DFT results

F6 K2 Mg1 Mn1 (P4/mmm)
functional: r2SCAN+U shifted to the HSE06 gap
lowest photon energy with direct absorption coefficient α_dir ≥ 1 μm⁻¹: 6.71 eV
computed absorption onset energy minus bandgap: 1.07 eV
lowest photon energy with direct absorption coefficient α_dir ≥ 10 μm⁻¹: 7.83 eV
direct optical absorption coefficient α at λ = 589 nm: 0.00 per μm
maximum theoretical PV efficiency for a 0.5-micrometer-thick absorber (direct absorption only): 0.0 %

C6H5BKN3 (P-1)
functional: r2SCAN+rVV10 shifted to the HSE06 gap
lowest photon energy with direct absorption coefficient α_dir ≥ 1 μm⁻¹: 5.88 eV
computed absorption onset energy minus bandgap: 0.05 eV
lowest photon energy with direct absorption coefficient α_dir ≥ 10 μm⁻¹: 5.88 eV
direct optical absorption coefficient α at λ = 589 nm: 0.00 per μm
maximum theoretical PV efficiency for a 0.5-micrometer-thick absorber (direct absorption only): 0.0 %

Br2 O11 Te4 Zr2 (P-1)
functional: r2SCAN+rVV10 shifted to the HSE06 gap
lowest photon energy with direct absorption coefficient α_dir ≥ 1 μm⁻¹: 4.00 eV
computed absorption onset energy minus bandgap: 0.35 eV
lowest photon energy with direct absorption coefficient α_dir ≥ 10 μm⁻¹: 4.16 eV
direct optical absorption coefficient α at λ = 589 nm: 0.00 per μm
maximum theoretical PV efficiency for a 0.5-micrometer-thick absorber (direct absorption only): 0.1 %

tavorite-type iron fluorosulfate (P-1)
functional: r2SCAN+U shifted to the HSE06 gap
lowest photon energy with direct absorption coefficient α_dir ≥ 1 μm⁻¹: 3.84 eV
computed absorption onset energy minus bandgap: 0.05 eV
lowest photon energy with direct absorption coefficient α_dir ≥ 10 μm⁻¹: 3.96 eV
direct optical absorption coefficient α at λ = 589 nm: 0.00 per μm
maximum theoretical PV efficiency for a 0.5-micrometer-thick absorber (direct absorption only): 0.2 %